Calculated properties

Calculations on Tl2SeCl6 [Fm-3m, No. 225] with r²SCAN+rVV10 yield a distance to the next valence band of 0.31 eV.
With r²SCAN+rVV10, we obtain for K2MgZrSe4 [P2/m, No. 10] a distance to the next valence band of 0.00 eV.
With DFT-r2SCAN, we obtain for BaGeB2S6 [P1, No. 1] a distance to the next valence band of 0.15 eV.
Calculations on C4H14GaN [Pnma, No. 62] with r²SCAN+rVV10 yield a distance to the next valence band of 0.00 eV.
With r²SCAN+rVV10, we obtain for SrSn2S3 [P21/c, No. 14] a distance to the next valence band of 0.24 eV.
Calculations on KMgCl2F [P4/mmm, No. 123] with DFT-r2SCAN yield a distance to the next valence band of 0.15 eV.
Calculations on K3Li3MgBr8 [R-3m, No. 166] with r²SCAN+rVV10 yield a distance to the next valence band of 0.00 eV.
Calculations on α-cadmium metaphosphate with DFT-r2SCAN yield a distance to the next valence band of 0.00 eV.
With r²SCAN+rVV10, we obtain for C6H22Cl7N4Rh [C2/c, No. 15] a distance to the next valence band of 0.00 eV.
With DFT-r2SCAN, we obtain for Ba4OF6 [P42/nmc, No. 137] a distance to the next valence band of 0.00 eV.
With r²SCAN+rVV10, we obtain for Rb8H3Cl4F [R-3m, No. 166] a distance to the next valence band of 0.00 eV.
Calculations on KPbCl3 [Cmcm] with r²SCAN+rVV10 yield a distance to the next valence band of 0.43 eV.
With r²SCAN+rVV10, we obtain for C16H11NO [P-1, No. 2] a distance to the next valence band of 0.16 eV.
With r²SCAN+rVV10, we obtain for Cs2KLuCl6 [Fm-3m] a distance to the next valence band of 0.00 eV.
Calculations on K3BrF6 [P21/c, No. 14] with DFT-r2SCAN yield a distance to the next valence band of 0.00 eV.
Calculations on Rb2ZnBiH [P21/m, No. 11] with r²SCAN+rVV10 yield a distance to the next valence band of 0.01 eV.
With DFT-r2SCAN, we obtain for AgNbS4 [P1] a distance to the next valence band of 0.11 eV.
With DFT-r2SCAN, we obtain for YGaO3 [R-3c, No. 167] a distance to the next valence band of 0.04 eV.
Calculations on NaMgHgSb [F-43m] with DFT-r2SCAN yield a distance to the next valence band of 0.80 eV.
Calculations on C6H2Br2N2O [P212121] with r²SCAN+rVV10 yield a distance to the next valence band of 0.00 eV.
Calculations on Rb3LaAc2Te6 [C2/m, No. 12] with r²SCAN+rVV10 yield a distance to the next valence band of 0.00 eV.
With DFT-r2SCAN, we obtain for RuAsTe [P21] a distance to the next valence band of 0.17 eV.
With r²SCAN+rVV10, we obtain for C12H8N2O4Se [C2/c] a distance to the next valence band of 0.14 eV.
With DFT-r2SCAN, we obtain for FrBiO3 [R-3, No. 148] a distance to the next valence band of 0.00 eV.
Calculations on Na2Sn3Cl8 [C2/m, No. 12] with r²SCAN+rVV10 yield a distance to the next valence band of 0.27 eV.
Calculations on ZnBeTe2 [P3m1] with r²SCAN+rVV10 yield a distance to the next valence band of 0.00 eV.
Calculations on Rb3SmY2Se6 [C2/m] with r²SCAN+rVV10 yield a distance to the next valence band of 0.00 eV.
With r²SCAN+rVV10, we obtain for Na6Sn2Se7 [C2/c, No. 15] a distance to the next valence band of 0.00 eV.
Calculations on Ag2PbF4 [I41/amd, No. 141] with DFT-r2SCAN yield a distance to the next valence band of 0.01 eV.
Calculations on KBeAlH6 [P312, No. 149] with DFT-r2SCAN yield a distance to the next valence band of 0.00 eV.
Calculations on Cs3TcN3 [C2/m, No. 12] with r²SCAN+rVV10 yield a distance to the next valence band of 1.24 eV.
With r²SCAN+rVV10, we obtain for InTaCl6 [R-3m, No. 166] a distance to the next valence band of 0.63 eV.